DFT results

formula  space group  method  remark  result
BaRhAl6  P4/mmm  PET-OMAD-S (machine-learned potential)  -  unit cell volume (8 atoms) 161.0 Å³
rock-salt SnTe  Fm-3m  LDA  -  cell volume V 246.7 Å³; number of formula units Z 4
KMg4As3  R-3m  r²SCAN+rVV10  -  cell volume V (hexagonal axes) 594.7 Å³; number of atoms in the cell 24
Cs3RbAuBr3  Amm2  r²SCAN+D4  -  unit cell volume (Z = 2) 742.7 Å³
LuHgF3  Pm-3m  r2SCAN  -  volume of the conventional unit cell (Z = 1) 83.60 Å³
KCdSbBr6  P312  LDA  -  volume of the unit cell 294.2 Å³; number of formula units Z 1
CoFe3Ni8  Fmmm  r2SCAN  -  cell volume V (Z = 4) 521.4 Å³
Nb6C2N  P312  PBEsol  -  unit cell volume (9 atoms) 121.5 Å³
Cr3P  Pm-3n  PBE  -  volume of the conventional unit cell 88.56 Å³; number of formula units Z 2
Mg2Sc2MnS6  C2/m  r2SCAN  -  unit-cell volume (22 atoms) 426.9 Å³
BaNdON  P4/nmm  r2SCAN  -  unit cell volume (8 atoms) 162.5 Å³
CaMgMn4O10  Amm2  MACE-MPA-0 (machine-learned potential)  not the ground state  conventional cell volume 438.8 Å³; number of atoms in the cell 32; volume per atom 13.71 Å³
Na6OSI2  Fm-3m  SCAN+rVV10  -  unit-cell volume (Z = 4) 943.8 Å³
TaW2Mo  Immm  r2SCAN  -  cell volume 130.1 Å³; number of atoms in the cell 8
ZrPdIn2  P4/mmm  r2SCAN  -  volume of the unit cell (4 atoms) 78.60 Å³
CoNi2Al  P4/mmm  LDA  -  volume of the unit cell 42.18 Å³; number of atoms in the cell 4; volume per atom 10.54 Å³
orthorhombic ZnGeN2  Pna2_1  vdW-DF-cx  -  unit-cell volume (16 atoms) 185.3 Å³; volume per atom 11.58 Å³
Pb2HfTiO6  P4mm  PBEsol  -  cell volume V (10 atoms) 133.4 Å³
Mn3RuSi  P4/nmm  r2SCAN  -  unit cell volume 268.0 Å³; number of atoms in the cell 20
Pb4CdS2Se3  R-3m  PBEsol  -  unit cell volume (hexagonal axes) 780.1 Å³; number of atoms in the cell 30; volume per atom 26.00 Å³
ordered ZnS0.5Se0.5  I-42d  HSE12s  -  unit cell volume (16 atoms) 344.1 Å³; volume per atom 21.51 Å³
SrHF  F-43m  LDA  -  unit cell volume (12 atoms) 182.8 Å³; volume per atom 15.23 Å³
Pt6Al8Si  R-3  r²SCAN+SOC  -  unit cell volume (hexagonal axes, Z = 3) 709.3 Å³
TiS3  Cmcm  LDA  -  unit-cell volume 279.0 Å³; number of atoms in the cell 16
Li2BeGaAlS5  C2  r²SCAN+rVV10  -  cell volume V 734.4 Å³; number of formula units Z 4; volume per atom 18.36 Å³
Sr4CuFe3O12  Im-3m  r2SCAN  -  volume of the conventional unit cell 446.4 Å³; number of atoms in the cell 40; volume per atom 11.16 Å³
AlGa3PAs2Sb  P1  PBEsol  -  cell volume V (8 atoms) 187.3 Å³; volume per atom 23.41 Å³
CaPbI4  Pmma  optB86b-vdW  -  unit cell volume 502.7 Å³; number of formula units Z 2
Cs2CrO4  P-3m1  r²SCAN+U  -  unit cell volume (14 atoms) 310.9 Å³
Hf2ZrGa3  Cmmm  r²SCAN+SOC  -  cell volume (12 atoms) 218.8 Å³; volume per atom 18.23 Å³
RaCaSn  P4/nmm  r2SCAN  -  conventional cell volume 244.7 Å³; number of atoms in the cell 6; volume per atom 40.79 Å³
CaNiGeH  P4/nmm  r2SCAN  -  cell volume 122.5 Å³; number of formula units Z 2; volume per atom 15.31 Å³